Simulation summary

Task: estimate the LAK result for TlSe-type TlInSe2.
Answer: unit-cell volume 500.0 Å³, number of atoms in the cell 16 and volume per atom 31.25 Å³